Computed values

α-GeTe (R3m) was studied in GGA-PBEsol, where its volume of the unit cell (hexagonal axes, Z = 3) equals 156.9 Å³.

Within mBEEF, TiYNO$_2$ (I2$_1$2$_1$2$_1$, no. 24) is found to have a volume of the conventional unit cell of 230.1 Å³, a number of formula units Z of 4 and a volume per atom of 11.50 Å³.

Within MACE-MPA-0+D3(BJ) (machine-learned potential), calcio-olivine (Ca$_2$SiO$_4$) is found to have a unit-cell volume of 386.0 Å³ and a number of atoms in the cell of 28.

InGaAsP (R3m) was studied in PET-OMat-S (machine-learned potential), where its unit-cell volume (hexagonal axes) equals 613.7 Å³, its number of formula units Z equals 6 and its volume per atom equals 25.57 Å³.

Within SCAN+rVV10, C22H14 (P-1) is found to have a volume of the unit cell (Z = 2) of 637.4 Å³ and a volume per atom of 8.852 Å³.

WC-type TaC (P-6m2) was studied in GGA-PBEsol, where its cell volume V equals 22.62 Å³ and its number of formula units Z equals 1.

MgCa$_2$N$_2$ (C2/m, no. 12) was studied in r2SCAN+rVV10, where its unit cell volume (Z = 4) equals 343.0 Å³ and its volume per atom equals 17.15 Å³.

ZnCuPt$_2$ (Pmmm, no. 47) was studied in WC, where its volume of the conventional unit cell (4 atoms) equals 54.77 Å³.

Within r2SCAN+rVV10, CdCu$_2$GeTe$_2$Se$_2$ (C2, no. 5) is found to have a cell volume of 406.6 Å³ and a number of atoms in the cell of 16.

UNaO$_3$ (Pm$\bar{3}$m, no. 221) was studied in r²SCAN, where its volume of the conventional unit cell equals 77.95 Å³ and its number of formula units Z equals 1.

Within GGA-PBEsol, TiSr$_3$GeO$_7$ (I4mm, no. 107) is found to have a unit cell volume of 298.2 Å³ and a number of formula units Z of 2.

PtBaS (P2$_1$3, no. 198) was studied in r²SCAN, where its volume of the unit cell equals 286.7 Å³, its number of atoms in the cell equals 12 and its volume per atom equals 23.89 Å³.

Sr$_8$Sb$_4$OF$_2$ (I4/mmm, no. 139) was studied in r2SCAN+rVV10, where its unit cell volume (Z = 2) equals 862.5 Å³.

Within r²SCAN, PtTbAs (P6$_3$/mmc, no. 194) is found to have a unit cell volume (Z = 4) of 242.6 Å³.

Within GGA-PBEsol, FeAuNi (I4mm) is found to have a unit-cell volume of 78.12 Å³, a number of atoms in the cell of 6 and a volume per atom of 13.02 Å³.

Within r²SCAN, GaNb$_6$Ti (Amm2, no. 38) is found to have a cell volume V of 280.6 Å³ and a number of formula units Z of 2.

Within GGA-PBEsol, Cr$_2$ScB$_6$ (P6/mmm, no. 191) is found to have a unit-cell volume of 146.1 Å³, a number of atoms in the cell of 18 and a volume per atom of 8.116 Å³.

TiSi$_2$ (P6$_4$22, no. 181) was studied in PET-OMat-S (machine-learned potential), where its conventional cell volume (Z = 3) equals 127.4 Å³.

Within HSE, GaCuCl$_4$ (I$\bar{4}$, no. 82) is found to have a conventional cell volume (12 atoms) of 338.6 Å³.

LuRb$_2$Si$_4$O$_{10}$F (P2$_1$/m, no. 11) was studied in r²SCAN, where its conventional cell volume (72 atoms) equals 1098 Å³ and its volume per atom equals 15.25 Å³.

SnNiCoO$_4$ (Imma, no. 74) was studied in PBE+U, where its conventional cell volume (Z = 4) equals 330.7 Å³.

Within r2SCAN+SOC, BaAg2ZnSi (Imm2) is found to have a volume of the unit cell of 226.1 Å³ and a number of atoms in the cell of 10.

Within rev-vdW-DF2, AsF$_3$ (Ama2, no. 40) is found to have a volume of the unit cell of 258.0 Å³, a number of atoms in the cell of 16 and a volume per atom of 16.12 Å³.

Within GGA-PBEsol, BiNa$_3$S$_4$ (I$\bar{4}$3m, no. 217) is found to have a unit cell volume of 365.8 Å³ and a number of atoms in the cell of 16.

MoBeO$_4$ (I$\bar{4}$, no. 82) was studied in r²SCAN, where its unit cell volume equals 230.0 Å³, its number of formula units Z equals 2 and its volume per atom equals 19.17 Å³.

Within PET-MAD-S 1.6 (machine-learned potential), Hf$_2$Pt$_2$GeSn (R3m, no. 160) is found to have a conventional cell volume (hexagonal axes) of 363.7 Å³, a number of formula units Z of 3 and a volume per atom of 20.20 Å³.

ZrHfN$_2$IBr (Pm, no. 6) was studied in r²SCAN, where its volume of the unit cell (24 atoms) equals 575.8 Å³.

Mn$_2$Ba$_2$O$_5$ (P4/mmm, no. 123) was studied in r2SCAN-L (remark: not the ground state), where its unit cell volume (Z = 1) equals 126.2 Å³.

Within BEEF-vdW, Cd$_2$Pb$_4$Se$_5$Te (P$\bar{3}$m1, no. 164) is found to have a cell volume of 354.0 Å³ and a number of formula units Z of 1.

Within GGA-PBEsol, YbAs (Fm$\bar{3}$m, no. 225) is found to have a cell volume V of 184.8 Å³ and a number of atoms in the cell of 8.

Zn$_4$Mg$_{15}$O$_{19}$ (C2/m, no. 12) was studied in HSE, where its conventional cell volume (76 atoms) equals 712.9 Å³ and its volume per atom equals 9.380 Å³.

LuLaO$_3$ (Pnma, no. 62) was studied in PET-MAD-S 1.6 (machine-learned potential), where its unit cell volume equals 288.8 Å³ and its number of formula units Z equals 4.